| Formula | Space group | Theory | Remark | Result |
|---|---|---|---|---|
| Cr₃V | Fm-3m | r²SCAN | - | V/N 11.6 A^3/atom |
| Be on Ga2AsSb(110) | - | r2SCAN with HSE06 band edges | this method failed a lab check: a barrier's change between two contacts on one III–V crystal; this method failed a lab check: a barrier's change between two nitrides or other such compounds on Si or Ge | barrier height Φ_Bn -0.215 eV; barrier height Φ_Bp 0.626 eV |